Calculated properties

DFT-PBEsol gives K2HOCl (P2_1/m) (+2% uniaxial strain along [001]) a lowest zone-centre optic mode frequency (negative when imaginary) of 55.85 cm^-1, an average electronic part of the relative permittivity of 2.422 and a static refractive index n(0) averaged over directions of 1.556.
DFT (r2SCAN) predicts that Mg3BN3 (P4/mmm) (at 15 GPa) has a lowest zone-centre optic mode frequency (negative when imaginary) of 148.5 cm^-1.
DFT (r2SCAN) gives ordered LiIn0.5Al0.5Se0.5S1.5 (P1) (+1.6% biaxial strain in the (001) plane) a lowest zone-centre optic mode frequency (negative when imaginary) of 90.97 cm^-1.
DFT-PBEsol predicts that K3AlP2 (Ibam) (+0.8% biaxial strain in the (001) plane) has a lowest zone-centre optic mode frequency (negative when imaginary) of 63.82 cm^-1.